(0 1 0) orthorhombic bismuth vanadate surface by the study of adsorption in HSE06+D4 (starting from r2SCAN's structures) => E_ads of CO (HSE06+D4) -0.27 eV
CuBeGaSe3 [Cc], (010) surface, slab: large by the study of adsorption in HSE06+D4 (starting from r2SCAN+rVV10's structures) => E_ads of CO (HSE06+D4) -0.72 eV